Simulation summary

| compound | symmetry | functional | softest optical mode frequency at q = 0 (negative if unstable) [cm^-1] |
|---|---|---|---|
| Mo3Rh2Ni | No. 187 | HSE06 hybrid DFT | 68.94 |